DFT results

ZnV₂O₆ [Amm2] was studied in hybrid DFT (HSE06), where its volume of the unit cell equals 270.6 Å³ and its number of atoms in the cell equals 18.
Within r2SCAN+rVV10, RuTaO₅ [P1̄] is found to have a conventional cell volume (Z = 2) of 158.5 Å³.
Ti₂Ag₃ [I4/mmm] was studied in PET-OMat-S (machine-learned potential), where its unit-cell volume equals 174.7 Å³ and its number of formula units Z equals 2.
CaLaPd₄Al₂ [P6̄m2] was studied in DFT (r2SCAN), where its volume of the conventional unit cell (8 atoms) equals 161.4 Å³ and its volume per atom equals 20.17 Å³.
Within DFT (PBEsol), Sn₃Zn₄SeTe₆ [C2/m] is found to have a cell volume V (28 atoms) of 714.6 Å³.
CrS2 [Pa-3] was studied in r2SCAN+rVV10, where its volume of the conventional unit cell equals 189.9 Å³ and its number of atoms in the cell equals 12.
Within MACE-MPA-0+D3(BJ) (machine-learned potential), Zn₂TeS [P4̄m2] is found to have a unit cell volume of 95.27 Å³ and a number of formula units Z of 1.
Cd2ZnTe3 [P3m1] was studied in Stillinger-Weber (force field), where its unit cell volume equals 191.7 Å³ and its number of formula units Z equals 1.
Within r2SCAN+D3(BJ), MoRh₂ [Pnma] is found to have a unit cell volume of 168.3 Å³ and a number of formula units Z of 4.
LuZrSbO₆ [P312] was studied in vdW-DF2, where its unit cell volume (9 atoms) equals 124.9 Å³.
graphite (C) [P6₃/mmc] was studied in r2SCAN+rVV10, where its unit-cell volume (4 atoms) equals 34.82 Å³ and its volume per atom equals 8.705 Å³.
Within r2SCAN+rVV10, HfWSe₂Te₂ [P6̄m2] is found to have a unit cell volume (Z = 1) of 149.5 Å³.
Within DFT (r2SCAN), Ni5RuAl6 [Cmmm] is found to have a unit cell volume of 288.5 Å³ and a number of atoms in the cell of 24.
Within GFN1-xTB (tight binding), B2NAs [Cm] is found to have a unit cell volume of 84.22 Å³ and a number of formula units Z of 2.
4H-Ag [P63/mmc] was studied in DFT (PBEsol), where its volume of the conventional unit cell (4 atoms) equals 66.54 Å³.
Within PET-MAD-S 1.6 (machine-learned potential), KLaSTe [R3m] is found to have a unit cell volume (hexagonal axes) of 402.6 Å³, a number of atoms in the cell of 12 and a volume per atom of 33.55 Å³.
Within GFN1-xTB (tight binding), GaAl₄BP₆ [Cm] is found to have a unit-cell volume (Z = 2) of 478.7 Å³.
PrZn₃P₃ [P6₃/mmc] was studied in DFT (r2SCAN), where its unit-cell volume equals 283.1 Å³ and its number of atoms in the cell equals 14.
Sn₃Ge₃N₈ [R3] was studied in DFT (PBE), where its volume of the conventional unit cell (hexagonal axes) equals 567.0 Å³ and its number of atoms in the cell equals 42.
Sc₆SnGeN [F4̄3m] was studied in PET-MAD-S 1.6 (machine-learned potential), where its conventional cell volume equals 690.2 Å³, its number of atoms in the cell equals 36 and its volume per atom equals 19.17 Å³.
Within r2SCAN+rVV10, Bi2Ni2S5 [P21/m] is found to have a unit cell volume (Z = 8) of 1461 Å³.
V₂Co₃Al [P4/mmm] was studied in PET-OMat-S (machine-learned potential), where its unit cell volume (6 atoms) equals 72.21 Å³.
BaSnO₂F₂ [R3m] was studied in DFT (PBE), where its volume of the conventional unit cell (hexagonal axes) equals 273.2 Å³, its number of formula units Z equals 3 and its volume per atom equals 15.18 Å³.
HgSnF6 [R-3] was studied in r2SCAN+rVV10, where its cell volume (hexagonal axes) equals 349.0 Å³ and its number of atoms in the cell equals 24.